tetragonal NdPd2Ge2 (I4/mmm, No. 139) / r2SCAN / absorptive part of the interband relative permittivity at 0.5 eV: 40 / absorptive part of the interband relative permittivity at 0.75 eV: 35 / absorptive part of the interband relative permittivity at 1 eV: 23 / absorptive part of the interband relative permittivity at 1.25 eV: 15 / absorptive part of the interband relative permittivity at 1.5 eV: 12 / absorptive part of the interband relative permittivity at 2 eV: 7.9
K3TiBr7 (Cm) / r2SCAN+rVV10 / effective hole mass mh parallel to [101]: 0.56 m₀ / hole effective mass along a direction 13° from [10−1]: 26 m₀
trigonal BaBiAsO6 (P312, No. 149) / HSE06 / calculated direct gap Eg^dir: 3.25 eV / calculated fundamental gap including spin–orbit effects: 3.21 eV / calculated lowest direct bandgap including spin-orbit interaction: 3.27 eV
Ba2Ag2AsBi (P-6m2) / LDA / average DOS within approximately ±0.2 eV of the Fermi level: 0.083 states/eV per atom
monoclinic Ba3Al10GeO20 (C2/m, No. 12), absolute temperature 300 K / r2SCAN / lattice thermal conductivity (kL): 4.9 W/m·K / lattice thermal conductivity without isotope scattering: 4.9 W/m·K / lattice thermal conductivity of a polycrystal with 100 nm grains: 3.2 W/m·K / phonon thermal diffusivity Dph: 2.1 mm²/s / constant-volume heat capacity: 2.31 MJ/(m³ K) / heat-capacity-weighted anharmonic linewidth-to-frequency ratio in percent: 1.3
hexagonal La3MnAlSe7 (P6_3, No. 173) / r2SCAN+rVV10 / ∂Eg/∂p: -14.6 meV/GPa / calculated band-gap deformation potential dE_g/d ln V: 0.79 eV / calculated direct-gap volume deformation potential aV: 0.51 eV / logarithmic volume derivative of the magnetic moment: 0.15 / bulk modulus of elasticity: 53.7 GPa
monoclinic LaSbO (C2/m, No. 12) / r2SCAN / DOS at the Fermi level: 0.016 per eV per atom
Ca3Cu4Ga4 (I-43m), Pt substituting for Cu, 1 in 16 / PBEsol / substitutional energy: -1.36 eV